Q: What does HSEsol give for wurtzite CdTe [P63mc]?
A: The unit cell volume (Z = 2) is 136.0 Å³ and the volume per atom is 34.00 Å³.

Q: What does MACE-MPA-0 (machine-learned potential) give for Sn9Si3O16 [C222]?
A: The unit cell volume is 834.8 Å³ and the number of formula units Z is 2.

Q: What does SevenNet-l3i5 (machine-learned potential) give for CoRu5Sn6 intermetallic [C2/m]?
A: The unit cell volume (Z = 2) is 466.5 Å³.

Q: What does r2SCAN+rVV10 give for C7H2N4O4 [P21/c]?
A: The volume of the conventional unit cell (Z = 4) is 764.3 Å³.

Q: What does GGA-PBEsol give for NbWMn4 intermetallic [P-3m1]?
A: The unit-cell volume is 148.2 Å³, the number of atoms in the cell is 12 and the volume per atom is 12.35 Å³.

Q: What does r2SCAN+D3(BJ)-ATM+SOC give for TlGaS2 (thallium gallium sulfide) [P-6m2]?
A: The conventional cell volume is 196.5 Å³, the number of atoms in the cell is 8 and the volume per atom is 24.57 Å³.

Q: What does GGA-PBEsol give for SrVP2 (strontium vanadium phosphide) [Cmce]?
A: The conventional cell volume (32 atoms) is 690.0 Å³.

Q: What does r2SCANh give for Zn16TiSi7O32 [I-4]?
A: The unit cell volume (Z = 2) is 1276 Å³.

Task: estimate the r²SCAN result for Nb4VRh5 intermetallic [P4/mmm].
Answer: cell volume V (Z = 1) 152.1 Å³

Q: What does HSE give for FePtRhGe (iron platinum rhodium germanide) [F-43m] (remark: doubtful)?
A: The unit cell volume (16 atoms) is 225.6 Å³ and the volume per atom is 14.10 Å³.

Q: What does HSEsol give for Y4Ga2SnGe3 (yttrium gallium tin germanide) [Cm]?
A: The volume of the conventional unit cell is 436.7 Å³ and the number of formula units Z is 2.

Q: What does r2SCAN+rVV10 give for Sr2Sb2S5 [P21/c]?
A: The unit cell volume is 1006 Å³, the number of formula units Z is 4 and the volume per atom is 27.94 Å³.

Q: What does GGA-PBEsol give for LaLu2Pt2 intermetallic [Pnma]?
A: The unit cell volume (20 atoms) is 494.8 Å³.

Q: What does CHGNet 0.3.0 (machine-learned potential) give for diamond cubic Sn?
A: The cell volume V is 294.9 Å³ and the number of atoms in the cell is 8.

Task: estimate the r²SCAN result for BaPtAl6 intermetallic [P4/mmm].
Answer: cell volume V (Z = 1) 165.7 Å³

Q: What does GGA-PBEsol give for InGaAl2O6 [Cm]?
A: The volume of the conventional unit cell (20 atoms) is 216.5 Å³.

Task: estimate the r²SCAN result for epsilon-VO(PO4) [Cc].
Answer: unit cell volume (28 atoms) 327.0 Å³ and volume per atom 11.68 Å³

Q: What does HSE give for Cu2Si2O5 [P2/c]?
A: The cell volume (Z = 4) is 591.8 Å³ and the volume per atom is 16.44 Å³.

Task: estimate the HSE result for PbNbO3 (lead niobium oxide) [Pm-3m].
Answer: unit cell volume (5 atoms) 66.01 Å³

Task: estimate the r2SCAN+U+rVV10 result for Cs3KV2Br9 [C2/m].
Answer: unit cell volume 993.6 Å³, number of atoms in the cell 30 and volume per atom 33.12 Å³

Q: What does r2SCAN0 give for HfAu2 [I4/mmm]?
A: The conventional cell volume is 109.1 Å³, the number of atoms in the cell is 6 and the volume per atom is 18.19 Å³.

Q: What does GGA-PBEsol give for In2Al2S3Se [Pm]?
A: The unit cell volume (8 atoms) is 177.4 Å³.

Task: estimate the r2SCAN+rVV10 result for NaSb2Te2 [Immm].
Answer: volume of the conventional unit cell (20 atoms) 611.8 Å³

Task: estimate the HSE result for Ag3NiCu2Sn2 intermetallic [Amm2].
Answer: unit cell volume (Z = 2) 263.7 Å³

Q: What does PET-MAD-S 1.6 (machine-learned potential) give for KSe [Immm]?
A: The unit cell volume (8 atoms) is 297.2 Å³ and the volume per atom is 37.15 Å³.

Task: estimate the r2SCAN+rVV10 result for Y4BiTe4 [P-3m1].
Answer: volume of the unit cell 293.2 Å³, number of atoms in the cell 9 and volume per atom 32.58 Å³

Task: estimate the PET-OMat-S (machine-learned potential) result for In4N3Sb [P3m1].
Answer: cell volume (Z = 1) 159.3 Å³

Task: estimate the TM result for SrPtCu4 intermetallic [P-6m2].
Answer: cell volume V (Z = 1) 95.67 Å³ and volume per atom 15.94 Å³

Task: estimate the PBE+D3(BJ) result for Hf2VS6 (hafnium vanadium sulfide) [C2/m].
Answer: unit cell volume (Z = 2) 357.5 Å³

Q: What does DFT-LDA give for V2AlC MAX phase?
A: The conventional cell volume is 91.61 Å³ and the number of formula units Z is 2.

Q: What does GGA-PBEsol give for ordered ZnS0.5Te0.5 [R3m]?
A: The conventional cell volume (hexagonal axes, 12 atoms) is 281.6 Å³ and the volume per atom is 23.47 Å³.

Task: estimate the r2SCAN+rVV10 result for Zn2CrSe4 (zinc chromium selenide) [P-42m].
Answer: volume of the conventional unit cell 181.4 Å³, number of formula units Z 1 and volume per atom 25.91 Å³